{"compound": "CuGe3Si", "space_group": "P-3m1, no. 164", "system": "gap: HSE06, wavelength: 365, period: 100, width: 30, height: 150", "method": "r2SCAN, with independent particles", "optical constant n of the film at a wavelength of 365 nm": 3.73, "k_film(365 nm)": 2.10}